The (11-20) face of Br3 Rh1 Te6 [R-3c, #167] (Br termination above Te2Br2) was studied in r2SCAN+rVV10, where its tensile surface stress averaged over directions equals 0.0 N/m.
The (11-20) face of Te [R-3, #148] (Te termination above Te and Te) was studied in r2SCAN+rVV10, where its tensile surface stress averaged over directions equals 0.1 N/m.
The (111) face of Ta3 W1 [Cmmm, #65] (half a layer of W termination above Ta) was studied in r²SCAN, where its tensile surface stress averaged over directions equals 3.2 N/m.
The (010) face of Cd1 O2 Zn1 [Pna2_1, #33] (O termination above CdZn) was studied in r²SCAN, where its tensile surface stress averaged over directions equals -0.5 N/m.
The (101) face of Fe1 Pt4 [I4/m, #87] (half a layer of Fe termination above Pt) was studied in r²SCAN, where its tensile surface stress averaged over directions equals 1.6 N/m.
Within r2SCAN+rVV10, the (010) face of In2 P4 Sr3 [Pnnm, #58] (Sr termination above P) is found to have a tensile surface stress averaged over directions of 0.2 N/m.
Within r²SCAN, the (101) face of Al4 Ge1 Ru5 [P4/mmm, #123] (half a layer of RuGe termination above RuAl) is found to have a tensile surface stress averaged over directions of 1.2 N/m.
The (100) surface of Ti2VIn [P4/mmm] (ending in half a plane of Ti over VIn) was studied in r²SCAN, where its tensile surface stress averaged over directions equals 0.8 N/m.
The (121) face of Co4 Ga1 [I4/m, #87] (Co4 Ga1 termination above Co4 Ga1) was studied in r²SCAN, where its tensile surface stress averaged over directions equals 3.6 N/m.
The (001) face of Nb1 Zn1 Zr2 [P4/mmm, #123] (half a layer of Zn termination above Zr) was studied in r²SCAN, where its tensile surface stress averaged over directions equals 0.4 N/m.
The (010) face of B1 Ta1 W1 [Cmcm, #63] (B termination above Ta) was studied in r²SCAN, where its tensile surface stress averaged over directions equals 3.4 N/m.
The (010) surface of KF·2H2O [Pmc21] (ending in FH2 over H) was studied in r2SCAN+rVV10, where its tensile surface stress averaged over directions equals 0.7 N/m.